With r2SCAN shifted to the HSE06 gap + SOC, we obtain for tetragonal Ba2Ca2BiSbSe (I4mm) a n(0) of 3.11, an ε_∞ of 9.64, a n at 589 nm of 3.50, a long-wavelength birefringence of 0.232, a birefringence Δn at 589 nm of 0.430 and a direct-transition absorption onset at α = 1 × 10⁴ cm⁻¹ of 0.69 eV.
With r2SCAN+U shifted to the HSE06 gap, we obtain for Ba3Ce2O5F2 (I4/mmm) a n(0) of 1.87, an ε_∞ of 3.49, a n at 589 nm of 1.96, a long-wavelength birefringence of 0.041, a birefringence Δn at 589 nm of 0.066 and a direct-transition absorption onset at α = 1 × 10⁴ cm⁻¹ of 2.45 eV.